Simulation summary

| Crystal | Space group | System | Theory | Remark | Result |
|---|---|---|---|---|---|
| diamond-cubic Ge | - | In_Ge-Oᵢ associate | HSE06 | shallow levels aren't counted | only stable charge state -1 e |
| C₁₀H₁₄CdN₈O₂ | P1̄ | - | r2SCAN+rVV10 | - | valence-band separation Ev1 − Ev2 0.04 eV |
| Ga₂NaO₆V | C2/c | - | r2SCAN | - | V/N 13.2 A^3/atom |
| O₆ReU | P2₁2₁2₁ | - | r2SCAN+rVV10 | - | V/N 15.7 A^3/atom |